HISS run on orthorhombic BeSiP2 (#33) finished: mean atomic volume = 16.5 Å^3/atom
r²SCAN run on Mn2Rh3Ir3 (Pmmm) finished: absolute value of the spin moment μS at the Mn site (SOC included) = 3.56 Bohr magnetons
HSE run on KLi2VS4 (Ama2) finished: calculated Eg = 2.45 eV
r2SCAN+rVV10 run on monoclinic KGdSiTe4 (#4) finished: on-site magnetic moment m_Gd = 7.04 Bohr magnetons
r²SCAN run on orthorhombic SmPd2Ge (#62) finished: optical reflectivity R at 450 nm = 45 %, optical reflectivity R at 550 nm = 55 %, optical reflectivity R at 633 nm = 55 %, optical reflectivity R at 650 nm = 54 %
HSE run on GeSi (P21) finished: calculated direct gap Eg^dir = 1.12 eV, bandgap calculated with spin–orbit coupling (SOC) = 0.95 eV [expt.: Si0.5Ge0.5 (alloy, amorphous): optical gap 1.43 eV (film, hydrogenated a-Si,Ge:H, about 50 at.% Ge, magnetron sputtered, Tauc plot)]
r2SCAN with HSE06 band edges run on 3C-SiC (F-43m), W on C's site (remark: further charges may be stable) finished: unpaired-spin count for q = +2 = 0.00, unpaired-spin count for q = +1 = 1
HSE run on monoclinic BAsO3 (#14) finished: calculated direct gap Eg^dir = 5.62 eV, bandgap calculated with spin–orbit coupling (SOC) = 5.57 eV
GGA-PBEsol run on tetragonal ordered Ga0.25Al0.75N (#121), C(N) defect, 1 of 20 replaced finished: total magnetic moment per cell = 1 Bohr magnetons, max. atomic spin moment ms = 0.374 Bohr magnetons
r2SCAN+D4 run on trigonal Sr2CN2F2 (#164), (11-20)-oriented surface, 8.0 Å thick film finished: surface electron affinity χ = 0.85 eV
r²SCAN run on tetragonal Ir3Si (#140) finished: square root of the c-axis mean-square displacement (MSD) of Ir at 298 K = 0.060 Å, root-mean-square displacement of iridium perpendicular to the c axis at 298 K = 0.053 Å, square root of the c-axis mean-square displacement (MSD) of Si at 298 K = 0.057 Å, root-mean-square displacement of silicon perpendicular to the c axis at 298 K = 0.084 Å
r2SCAN+rVV10 run on P43212 yttrium pyrogermanate (100) covered by P63/mmc indium monoselenide (0001) finished: work per unit area to separate the interface into two free surfaces = 0.38 J m⁻², shortest nearest-neighbour distance across the interface = 2.20 Å, dipole-induced potential shift at the interface = -0.10 eV
GGA-PBEsol run on AlB2-type HfB2 (P6/mmm), Li substituting for Hf, 1 in 8 finished: substitutional energy = 3.45 eV
r2SCAN + spin-orbit coupling run on rhombohedral ordered Sr0.5Ca0.5O (#166), holes in the valence band finished: 900 K Seebeck coefficient when doped to 1e+18 carriers per cubic centimeter = 862 uV/K, 900 K Seebeck coefficient when doped to 1e+19 carriers per cubic centimeter = 664 uV/K, 900 K Seebeck coefficient when doped to 1e+20 carriers per cubic centimeter = 466 uV/K, 900 K Seebeck coefficient when doped to 1e+21 carriers per cubic centimeter = 275 uV/K
r²SCAN run on orthorhombic Y2MoN4 (#62), (021)-oriented surface finished: surface formation energy = 1.63 J m⁻²
HSE run on hexagonal CsPuO2(CO3) (#194) finished: calculated Eg = 4.53 eV